Compound; Symmetry; Functional; Calculated optical absorption onset relative to E_g [eV]; Threshold energy for direct absorption of 10 per micrometer [eV]; α_dir(589 nm) [per μm]; Ideal solar cell efficiency for a 0.5 μm thick absorber with direct absorption only [%]
LuAg₅F₈; I-4; r2SCAN shifted to the HSE06 gap; 0.74; 4.98; 0.00; 3.5
Ge₃Te₂Se; C2/m; r2SCAN+rVV10 shifted to the HSE06 gap; 0.02; 0.86; 170; 13.4
Ca₃Y₃AgTe₈; R-3m; r2SCAN+rVV10 shifted to the HSE06 gap; 0.95; 2.56; 1.8; 6.7
Na2SrEuF8; I-4m2; r2SCAN shifted to the HSE06 gap; 0.25; 0.86; 9.5; 14.6
Na₃Y₂UTe₆; C2/m; r2SCAN+rVV10 shifted to the HSE06 gap; 0.02; 3.51; 3.2; 30.5
Na₂Ag₂HfSe₄; C2/m; r2SCAN shifted to the HSE06 gap; 0.14; 2.47; 3.6; 27.3
RbZnAuSe2; Cmme; r2SCAN+rVV10 shifted to the HSE06 gap; 0.38; 3.14; 0.00; 7.1
SrHfVO₅; C2/c; r2SCAN+U shifted to the HSE06 gap; 0.33; 5.46; 0.00; 5.6